Computed values

CdZnTe₂ (R3m, no. 160) by r2SCAN+rVV10 -> net moment 0.00 μB/formula unit
CaCd2As2 (P-3m1) by DFT-r2SCAN -> net moment 0.00 μB/formula unit
Th₄Ge₃Bi (Pm3̄m, no. 221) by r2SCAN+rVV10 -> net moment 0.00 μB/formula unit
BaLaNb₂O₃N₃ (R3, no. 146) by DFT-HSE06 -> net moment 0.00 μB/formula unit
KNpMoO₆ (P3̄1c, no. 163) by DFT-r2SCAN -> net moment 2.00 μB/formula unit
Nb₁₅O₃₇ (C2/m, no. 12) by DFT-r2SCAN -> net moment 0.00 μB/formula unit
CoAg (P2₁/m, no. 11) by HISS (remark: doubtful: it relaxed to a cell whose proportions differ from the given one's by over 8%; another spin order may be lower) -> net moment 1.98 μB/formula unit
AcRhPuO₆ (P312, no. 149) by r2SCAN+U -> net moment 2.00 μB/formula unit
FeNbS4 (P-6m2) by DFT-PBE (remark: another spin order may be lower) -> net moment 1.67 μB/formula unit
Y₃RuIn (Pm3̄m, no. 221) by DFT-r2SCAN -> net moment 0.00 μB/formula unit
Ta₅RhB₄ (P4/mnc, no. 128) by DFT-PBE -> net moment 0.00 μB/formula unit
TiVIr2 (P4/mmm) by DFT-r2SCAN -> net moment 0.00 μB/formula unit
Mg2IrO4 (P2/m) by optB88-vdW -> net moment 0.62 μB/formula unit
Sc₂Zr₈Ir₉AuSb₁₀ (Cm, no. 8) by r2SCAN+rVV10 -> net moment 0.00 μB/formula unit
La₃CoTe (P6₃/m, no. 176) by r2SCAN+rVV10 -> net moment 2.79 μB/formula unit
BaHf₂SnS₆ (P2₁/m, no. 11) by r2SCAN+rVV10 -> net moment 0.00 μB/formula unit